Q: What does r2SCAN give for Nb₂In₇C (R3̄m)?
A: The cell volume V (hexagonal axes) is 659.4 Å³ and the number of atoms in the cell is 30.